Simulation summary

We ran TASK on CuIr3 (Cmmm, #65) and found that its electronic density of states near the Fermi level (within about 0.2 eV) is 1.350 states/eV per atom and its average electron speed at the Fermi level is 3.623 10⁵ m/s.
We ran r2SCAN+rVV10 on a tellurium atom occupying an indium lattice site (Te_In) in 3R-silver indium oxide (on 1 of 7 sublattice sites) and found that its substitution energy E_sub is 4.04 eV.
We ran BEEF-vdW on ZrTiCo2 (P42/mmc) (remark: doubtful: it includes the strain energy of another functional's geometry) and found that its E_f is -0.31 eV atom⁻¹.
When K2I3BrF2 (I4mm, #107) is calculated with PBEsol, the harmonic average of the effective mass of holes over crystal directions is 1.020 m₀, the elastic constant C11 is 15.95 GPa, the elastic constant C12 is 15.83 GPa, the elastic constant C13 is 5.64 GPa and the elastic constant C33 is 75.81 GPa.
When C4H8ClNO2S (P21/c, #14) is calculated with r2SCAN+rVV10, the magnitude of e²qQ/h at the S site is 44.3 MHz, the highest S NQR frequency is 23.5 MHz, the principal component of the electric field gradient at the chlorine site is 1.60 ×10²¹ V/m², the (V_xx − V_yy)/V_zz at the Cl site is 0.95, the magnitude of e²qQ/h at the Cl site is 3.16 MHz and the highest Cl NQR frequency is 1.80 MHz.
We ran r2SCAN+rVV10 on germanium selenide (100) (Pnma) covered by neodymium antimonide (100) (Fm-3m) (remark: this method failed a lab check: work of separation) and found that its work of separation per unit area is 0.677 J/m².
When Sr2GdOsO6 (C2/m, #12) is calculated with r2SCAN, the CBM effective mass is 0.80 m₀.
We ran r2SCAN on Ni2RhPt (I4/mmm, #139) and found that its (V_xx − V_yy)/V_zz at the Rh site is 0.00.
We ran r2SCAN, from the optical spectrum on CoGa4Al (I4/mcm, #140) and found that its plasma frequency of the conduction electrons is 2.94 eV.
We ran r2SCAN + SOC on hole-type charge carriers in ordered ZnTe0.2Se0.8 (I-4m2, #119) and found that its thermopower at 900 K for a doping level of 1e+18 cm⁻³ is 673 uV/K, its thermopower at 900 K for a doping level of 1e+19 cm⁻³ is 476 uV/K, its thermopower at 900 K for a doping level of 1e+20 cm⁻³ is 290 uV/K and its thermopower at 900 K for a doping level of 1e+21 cm⁻³ is 126 uV/K.
When the (010) surface plane of NiFeO(PO4) (Pnma, #62) (terminated by a half layer of Ni over O) is calculated with r2SCAN+U, the surface energy γ is 1.21 J/m².
When PuNi4Cd (F-43m, #216) is calculated with r2SCAN, the calculated E_g (with SOC) is 0.00 eV.
When Cs2PdI4(111) (P4/mmm, #123) is calculated with r2SCAN+rVV10, the VBM depth below vacuum is 5.66 eV.
We ran r2SCAN on IrInGa2 (Cmcm, #63) and found that its wavelength of the reflectance dip is 510 nm and its reflectance at the dip is 45 %.
When zinc gallate (111) (Fd-3m) covered by strontium carbonate (001) (Pnma) is calculated with r2SCAN+rVV10, the work of separation per unit area is 1.82 J/m², the shortest interatomic distance across the interface is 2.03 Å and the interface dipole is -1.74 eV.
We ran r2SCAN+U on Cs2TiF5 (Pmmm, #47) and found that its principal component of the electric field gradient at the titanium site is -7.41 ×10²¹ V/m², its (V_xx − V_yy)/V_zz at the Ti site is 0.80, its magnitude of e²qQ/h at the Ti site is 44.2 MHz and its highest Ti NQR frequency is 8.83 MHz.